First-principles data

Ag3AsS4 (Pmn21), Ag 3d5/2 core level; HSE; binding energy with respect to the top of the valence band: 364.96 eV